First-principles data

According to r2SCAN meta-GGA, alpha-quartz beryllium fluoride [#152] has a wavenumber of the highest-lying longitudinal polar phonon of 995 cm^-1. According to r²SCAN+rVV10, PbSnTe2 [#123] has a Bader volume averaged over Pb sites of 27.0 Å³, a Bader volume averaged over Sn sites of 26.7 Å³ and a Bader volume averaged over Te sites of 39.2 Å³. According to r2SCAN meta-GGA, Ca2IrSr [#62] has a Bader partial charge averaged over Sr sites of 1.07 e, a Bader partial charge averaged over Ca sites of 1.07 e and a Bader partial charge averaged over Ir sites of -3.21 e. According to r²SCAN + spin-orbit coupling, negative charge carriers (e⁻) in barium pyrovanadate [#2] (remark: The electrons are so heavy that they may hop rather than move in bands, which the calculation assumes) has a Seebeck coefficient (1e+18 cm⁻³ doping, 900 K) of -836 uV/K, a Seebeck coefficient (1e+19 cm⁻³ doping, 900 K) of -638 uV/K, a Seebeck coefficient (1e+20 cm⁻³ doping, 900 K) of -440 uV/K and a Seebeck coefficient (1e+21 cm⁻³ doping, 900 K) of -245 uV/K. At the r2SCAN meta-GGA level, Al8Zn [#139] shows a ρ × λ (worst axis) of 6.88 ×10⁻¹⁶ Ω m². According to r²SCAN+rVV10, Ba5Sb2 [#15] has a Ba–Sb nearest-neighbor distance of 3.49 Å. According to r2SCAN meta-GGA, Cu2Pd5Ti5 [#12] has a Ti–Pd nearest-neighbor distance of 2.60 Å, a Pd–Cu nearest-neighbor distance of 2.63 Å and a Ti–Cu nearest-neighbor distance of 2.64 Å. According to r²SCAN+rVV10, the La3Te4(110) surface [#220] (terminated by Te over La) has a work function Φ of 3.46 eV. According to r²SCAN+rVV10, the chalcopyrite GaInSb2(101) surface (terminated by a half layer of Sb over Ga, from the bulk band edges) has a CBM depth below vacuum of 4.33 eV. At the HSE06 + spin-orbit coupling level, La5N6Y [#12] shows an intrinsic electron or hole concentration at 600 K of 6.9e+16 cm^-3 and an intrinsic electron or hole concentration at 900 K of 1.6e+18 cm^-3. At the HSE06 hybrid DFT level, Pb4SSe2Te [#8] (+2% uniaxial strain along [001], other dimensions held) shows a frequency of the lowest Γ-point optical mode (negative values denote imaginary frequencies) of 21.66 cm^-1. According to r²SCAN+rVV10, Ag2CdGeTe4 [#121] has a ρ of 5.98 g/cm^3, a signed distance to the hull of all other phases (positive above) of 12 meV atom⁻¹ and a cohesive energy per atom of 2.88 eV atom⁻¹. According to OFR2, Be2HgS4Zn [#160] has a computed energy band gap of 1.19 eV. According to r2SCAN meta-GGA, AlBaCu2 [#166] has a bulk modulus of 54 GPa. According to r²SCAN+rVV10 with HSE06 band edges, I4/mcm Nb5Ge3(110) on Fd-3m C(110) (remark: this method failed a lab check: a barrier's change between two metals on one substrate) has an electron injection barrier of 4.41 eV and a hole injection barrier of 0.891 eV. According to r2SCAN meta-GGA, CuNbO3F [P-1] has a dω/dP of the highest-frequency phonon of 3.3 cm-1/GPa, a mode Grüneisen parameter of the highest-frequency phonon of 0.24, a minimum phonon Gruneisen parameter with a low-frequency cutoff of 50 cm-1 of -0.66 and a bulk modulus (K) of 69 GPa.